Compound  Space group  Theory  Hf 5d projected DOS at the Fermi level (states/eV per Hf atom)  Ti 3d projected DOS at the Fermi level (states/eV per Ti atom)  C 2p projected DOS at the Fermi level (states/eV per C atom)  Se 4p projected DOS at the Fermi level (states/eV per Se atom)
Hf3TiC2Se2  P3m1  r²SCAN  0.25  0.61  0.026  0.024